Computed values

[PET-MAD-S 1.6 (machine-learned potential)] Pd₃PtIn₄ (space group Pm): frequency of the lowest Γ-point optical mode (negative values denote imaginary frequencies) = 67.07 cm-1
[DFT (r2SCAN)] Ag3SbTe4 (space group I-42m): frequency of the lowest Γ-point optical mode (negative values denote imaginary frequencies) = 20.67 cm-1
[DFT (LDA)] Al₃P₂Sb (space group I-4m2): frequency of the lowest Γ-point optical mode (negative values denote imaginary frequencies) = 83.35 cm-1
[DFT-PBEsol] Ir₃Ni₃Ge₂Si (space group P-62m): frequency of the lowest Γ-point optical mode (negative values denote imaginary frequencies) = 53.85 cm-1